According to PBEsol+DMFT, Z phase (TaCrN) has a γ of 2.940 mJ/(mol K²).
According to PBEsol+DMFT, Hf2CrMn3 (R-3m) (-1.5% [1-100] uniaxial strain) has a γ of 51.894 mJ/(mol K²).
According to PBEsol+DMFT, PdAgCuSe4 (Imma) has a γ of 9.828 mJ/(mol K²).
According to PBEsol+DMFT, TiAg2Al (P4/mmm) (lattice fixed to that of TiCu2Al) has a γ of 9.896 mJ/(mol K²).
According to PBEsol+DMFT, Ti3Pb (Cmcm) has a γ of 11.476 mJ/(mol K²).
According to PBEsol+DMFT, HfTi3N2 (Amm2) has a γ of 8.448 mJ/(mol K²).
According to PBEsol+DMFT, Sc2FeRu (P4/mmm) has a γ of 30.724 mJ/(mol K²).
At the PBEsol+DMFT level, Co3Cu5 (Pmm2) shows a γ of 75.704 mJ/(mol K²).
At the PBEsol+DMFT level, Co3NiSiGe (Pmn21) shows a γ of 28.482 mJ/(mol K²).
According to PBEsol+DMFT, Hf2Nb2Al3 (P6/mmm) has a γ of 15.820 mJ/(mol K²).
At the PBEsol+DMFT level, TiPd2Co (P4/mmm) shows a γ of 23.464 mJ/(mol K²).
According to PBEsol+DMFT, chromium diboride (CrB2) (R-3m) has a γ of 3.495 mJ/(mol K²). In experiments on CrB2 (P6/mmm), the Sommerfeld coefficient is 13.59 mJ/(mol K²).
According to PBEsol+DMFT, Rh6CuNiAl4 (I4/mmm) has a γ of 29.32 mJ/(mol K²).
At the PBEsol+DMFT level, HfNi2B2 (Fmmm) shows a γ of 6.720 mJ/(mol K²).
According to PBEsol+DMFT, Sc2ZrTiAu8 (I4/mmm) has a γ of 24.40 mJ/(mol K²).
At the PBEsol+DMFT level, CoGaSn (F-43m) shows a γ of 6.009 mJ/(mol K²).